Simulation summary

Compound  Symmetry  Functional  Mean atomic volume [Å³/atom]
Cu6In2BiSb  P-6m2  rSCAN  17.9